HSE06+SOC gives K2PdAs2 (#63) an intrinsic electron or hole concentration at 900 K of 5.5e+16 cm⁻³.